First-principles data

We ran DFT (r2SCAN) on parafransoletite (Ca3Be2(HPO4)2(PO4)2·4H2O) and found that its ε(0) is 7.2.
When a Hf-on-Sr antisite defect in Sr7Hf(BO3)6 (space group R-3) (3a position with (x, y, z) = (0, 0, 0)) is calculated with r2SCAN with HSE06 band edges, the no. of unpaired electrons for defect charge +2 is 0.00, the no. of unpaired electrons for defect charge +1 is 1 and the no. of unpaired electrons for defect charge 0 is 0.00.
When β-(Al0.25Ga0.75)2O3/β-(Al0.75Ga0.25)2O3 on a (−201) β-(Al0.25Ga0.75)2O3 substrate is calculated with a dielectric-dependent hybrid+SOC, the CBM of β-(Al0.75Ga0.25)2O3 relative to β-(Al0.25Ga0.75)2O3 is 0.887 eV, the theoretical energy gap of β-(Al0.25Ga0.75)2O3 is 5.554 eV and the theoretical energy gap of β-(Al0.75Ga0.25)2O3 is 6.791 eV.
When a neutral Sn-on-Au antisite defect in AuCu4Sn3 (space group Pmm2) (32 atoms/cell) is calculated with AM05, the mean density of states in a window of roughly ±0.4 eV centred on EF is 0.346 states/eV per atom.